Simulation summary

| formula | symmetry | case | functional | remark | result |
|---|---|---|---|---|---|
| VMnCoGa | No. 215 | - | DFT-r2SCAN | - | electronic density of states at the Fermi level N(E_F) 0.52 per eV per atom |
| MnNiCuAl | No. 216 | - | DFT-r2SCAN | - | Mn 3d PDOS at E_F (states/eV/Mn atom) 0.45; Ni 3d PDOS at E_F (states/eV/Ni atom) 0.42; Cu 3d PDOS at E_F (states/eV/Cu atom) 0.13; Al 3p PDOS at E_F (states/eV/Al atom) 0.39 |
| MgGa2TeO6 | No. 15 | electron carriers | HSE06 + SOC | - | thermopower at 600 K for a doping level of 1e+18 cm⁻³ -616 μV/K; thermopower at 600 K for a doping level of 1e+19 cm⁻³ -418 μV/K; thermopower at 600 K for a doping level of 1e+20 cm⁻³ -225 μV/K; thermopower at 600 K for a doping level of 1e+21 cm⁻³ -69 μV/K |
| P6/mmm TaB2(10-11) on F-43m InP(110) | - | - | r²SCAN+rVV10 | this method failed a lab check: work of separation | work of separation (WoS) 1.28 J m⁻² |